Formula; Space group; Theory; Result
monoclinic CaPd2Si3; C2/m, monoclinic; r2SCAN meta-GGA; unit cell volume (36 atoms) 604.8 Å³
orthorhombic HfTiMo6; Cmmm, orthorhombic; MACE-MPA-0 (machine-learned potential); "unit cell volume 262.7 Å³; number of formula units Z 2"
α-MoTe2; -; r2SCAN+rVV10; unit cell volume (6 atoms) 154.7 Å³
monoclinic WCoNi2Si8; P2/m, monoclinic; MS2; "unit cell volume (12 atoms) 164.3 Å³; volume per atom 13.69 Å³"
tetragonal BaWGe; P4/nmm, tetragonal; DFT (PBE); unit cell volume (6 atoms) 177.0 Å³
FeSnSe3; P21/m; r2SCAN+rVV10; "unit cell volume (Z = 2) 243.0 Å³; volume per atom 24.30 Å³"
cubic RhSi; P213, cubic; r2SCAN meta-GGA; "unit cell volume 102.9 Å³; number of formula units Z 4"
monoclinic MgPd5Te4; C2, monoclinic; DFT (PBEsol); "unit cell volume (20 atoms) 428.0 Å³; volume per atom 21.40 Å³"
Nb2SiN; Amm2; DFT (PBE); unit cell volume (Z = 6) 341.7 Å³
cubic Nb4CN3; Pm-3m, cubic; DFT (PBE); "unit cell volume 87.22 Å³; number of formula units Z 1"
orthorhombic Pt3CuNi4; Pmm2, orthorhombic; DFT (PBEsol); "unit cell volume 99.52 Å³; number of atoms in the cell 8"
Th; Im-3m; SevenNet-l3i5 (machine-learned potential); unit cell volume (2 atoms) 64.57 Å³
triclinic CsBaSi2NH6F22; P1, triclinic; r2SCAN meta-GGA; unit cell volume (Z = 1) 454.1 Å³
Ba2NaReO6; Fm-3m; DFT (PBEsol); "unit cell volume 560.8 Å³; number of atoms in the cell 40"
triclinic Lu5InWO12; P1, triclinic; PET-OMAD-S (machine-learned potential); "unit cell volume 243.3 Å³; number of atoms in the cell 19; volume per atom 12.80 Å³"
CoNiSi4; R-3m; GFN1-xTB (tight binding); "unit cell volume (hexagonal axes, Z = 6) 511.9 Å³; volume per atom 14.22 Å³"